r2SCAN+rVV10 with HSE06 band edges gives Zr on Mo's site in 2H-MoS2 [P63/mmc] a zero-phonon line (ZPL) for hole capture at q = -2 of 0.77 eV, a relaxation energy for hole capture in charge state -2 of 0.01 eV, a PL band maximum ħω_max for radiative capture of a VBM hole in charge state -2 of 0.76 eV and a FWHM at room temperature of the luminescence from hole capture by a centre of charge -2 of 0.06 eV.